First-principles data

Formula, Theory, Remark, Result
"LiI (110) with an YPtSb (110) overlayer, lattice match 2", r2SCAN+rVV10 with HSE06 band edges, -, VBO (YPtSb relative to LiI) 2.64 eV; CBO (YPtSb relative to LiI) -1.68 eV
tetragonal GeO2 (100) with a LiNbO3 (11-20) overlayer, r2SCAN+rVV10 with HSE06 band edges, -, VBO (LiNbO3 relative to GeO2) -0.861 eV; CBO (LiNbO3 relative to GeO2) 0.425 eV
F-43m SiGe(110) on I-42d CuGaSe2(110), HSE06 hybrid DFT, not checked against measurements, VBO (SiGe relative to CuGaSe2) 0.74 eV
MgTe (10-10) with a RbAlF4 (001) overlayer, r2SCAN+rVV10 with HSE06 band edges, -, VBO (RbAlF4 relative to MgTe) -1.09 eV; CBO (RbAlF4 relative to MgTe) 5.46 eV
cubic GaN (110) with an InS (010) overlayer, r2SCAN+rVV10 with HSE06 band edges, -, VBO (InS relative to GaN) 1.40 eV; CBO (InS relative to GaN) 0.29 eV
AlInP2 (100) [zincblende (110)] with a BaMg2Bi2 (10-11) overlayer, r2SCAN+rVV10 with HSE06 band edges, -, VBO (BaMg2Bi2 relative to AlInP2) 1.38 eV; CBO (BaMg2Bi2 relative to AlInP2) -0.24 eV
Cu3TaS4 (110) with a Ga2AsP (112) [zincblende (110)] overlayer, r2SCAN+rVV10 with HSE06 band edges, -, VBO (Ga2AsP relative to Cu3TaS4) 1.05 eV; CBO (Ga2AsP relative to Cu3TaS4) -0.04 eV
cubic ZrO2 (111) with an In4Sn3O12 (01-1) overlayer, r2SCAN+rVV10 with HSE06 band edges, -, VBO (In4Sn3O12 relative to ZrO2) -0.358 eV; CBO (In4Sn3O12 relative to ZrO2) -2.57 eV
Sr3V2O8 (0001) with a SnO2 (101) overlayer, r2SCAN+rVV10 with HSE06 band edges, -, VBO (SnO2 relative to Sr3V2O8) 0.98 eV; CBO (SnO2 relative to Sr3V2O8) -1.40 eV
NaH (100) with a Li2O (111) overlayer, r2SCAN+rVV10 with HSE06 band edges, -, VBO (Li2O relative to NaH) -0.517 eV; CBO (Li2O relative to NaH) 1.25 eV
TiNiSn (110) with an IrAs3 (110) overlayer, r2SCAN+rVV10 with HSE06 band edges, -, VBO (IrAs3 relative to TiNiSn) 0.822 eV; CBO (IrAs3 relative to TiNiSn) 0.955 eV
F-43m InSb(110) on Cc Cu2SiSe3(010), r2SCAN+rVV10 with HSE06 band edges, -, VBO (InSb relative to Cu2SiSe3) 0.61 eV; CBO (InSb relative to Cu2SiSe3) -0.71 eV
"GaAs (100) with a MgGeAs2 (100) overlayer, lattice match 2", r2SCAN+rVV10 with HSE06 band edges, not checked against measurements, VBO (MgGeAs2 relative to GaAs) -0.34 eV; CBO (MgGeAs2 relative to GaAs) -0.13 eV
cubic BN (110) with a WSe2 (0001) overlayer, r2SCAN+rVV10 with HSE06 band edges, -, VBO (WSe2 relative to BN) 2.99 eV; CBO (WSe2 relative to BN) -1.38 eV
SiSe2 (010) with a Sc2Te3 (001) overlayer, r2SCAN+rVV10 with HSE06 band edges, -, VBO (Sc2Te3 relative to SiSe2) 2.11 eV; CBO (Sc2Te3 relative to SiSe2) -0.219 eV
Pb2O3 (10-1) with a MgO (100) overlayer, r2SCAN+rVV10 with HSE06 band edges, -, VBO (MgO relative to Pb2O3) 0.20 eV; CBO (MgO relative to Pb2O3) 4.90 eV
K2Se (110) with a Ga2AsP (112) [zincblende (110)] overlayer, r2SCAN+rVV10 with HSE06 band edges, -, VBO (Ga2AsP relative to K2Se) 1.69 eV; CBO (Ga2AsP relative to K2Se) 0.493 eV
R-3m CaGa2As2(11-20) on R-3m BaSiF6(11-20), r2SCAN+rVV10 with HSE06 band edges, -, VBO (CaGa2As2 relative to BaSiF6) 7.72 eV; CBO (CaGa2As2 relative to BaSiF6) -2.19 eV
P63/mmc K3As(0001) on Pnma Ca2Si(100), r2SCAN+rVV10 with HSE06 band edges, -, VBO (K3As relative to Ca2Si) -1.14 eV; CBO (K3As relative to Ca2Si) -1.09 eV
CaPtO3 (110) with a Gd2O3 (110) overlayer, r2SCAN+rVV10 with HSE06 band edges, 4f levels left out, VBO (Gd2O3 relative to CaPtO3) -1.14 eV; CBO (Gd2O3 relative to CaPtO3) 1.15 eV
Cu2CdSnTe4 (101) with a HgCdO2 (100) overlayer, r2SCAN+rVV10 with HSE06 band edges, -, VBO (HgCdO2 relative to Cu2CdSnTe4) -1.78 eV; CBO (HgCdO2 relative to Cu2CdSnTe4) -0.44 eV
t-ZrO2 (001) with an InGaN2 (100) [wurtzite (11-20)] overlayer, r2SCAN+rVV10 with HSE06 band edges, -, VBO (InGaN2 relative to ZrO2) 1.99 eV; CBO (InGaN2 relative to ZrO2) -2.11 eV
BiAlO3 (11-20) with a CaTiO3 (100) overlayer, r2SCAN+rVV10 with HSE06 band edges, -, VBO (CaTiO3 relative to BiAlO3) -0.533 eV
cubic C (110) with a cubic ZrO2 (110) overlayer, r2SCAN+rVV10 with HSE06 band edges, -, VBO (ZrO2 relative to C) -3.09 eV; CBO (ZrO2 relative to C) -3.40 eV
InGaO3 (10-10) with a BaAu2P4 (011) overlayer, r2SCAN+rVV10 with HSE06 band edges, -, VBO (BaAu2P4 relative to InGaO3) 3.06 eV; CBO (BaAu2P4 relative to InGaO3) 0.53 eV
hexagonal MoS2 (0001) with a 6H SiC (0001)B overlayer, r2SCAN+rVV10 with HSE06 band edges, -, VBO (SiC relative to MoS2) -0.16 eV; CBO (SiC relative to MoS2) 1.30 eV
trigonal Pr2O3 (01-11) with a trigonal SiO2 (10-10) overlayer, r2SCAN+rVV10 with HSE06 band edges, 4f levels left out, VBO (SiO2 relative to Pr2O3) -1.47 eV; CBO (SiO2 relative to Pr2O3) 1.20 eV
ZrSiO4 (110) with a KZnF3 (100) overlayer, r2SCAN+rVV10 with HSE06 band edges, -, VBO (KZnF3 relative to ZrSiO4) -0.41 eV; CBO (KZnF3 relative to ZrSiO4) -0.52 eV
InP (110) with a BaTiF6 (01-12) overlayer, r2SCAN+rVV10 with HSE06 band edges, -, VBO (BaTiF6 relative to InP) -5.34 eV; CBO (BaTiF6 relative to InP) -0.0867 eV
P63/mmc WSe2(0001) on Fd-3m C(111), r2SCAN+rVV10 with HSE06 band edges, -, VBO (WSe2 relative to C) 1.39 eV; CBO (WSe2 relative to C) -2.50 eV
ZnO (11-20) with a BiNbO4 (010) overlayer, r2SCAN+rVV10 with HSE06 band edges, -, VBO (BiNbO4 relative to ZnO) -0.588 eV; CBO (BiNbO4 relative to ZnO) 1.03 eV
F-43m AlAs(100) on I-4 ZnIn2Te4(100), r2SCAN+rVV10 with HSE06 band edges, -, VBO (AlAs relative to ZnIn2Te4) -0.21 eV; CBO (AlAs relative to ZnIn2Te4) 0.33 eV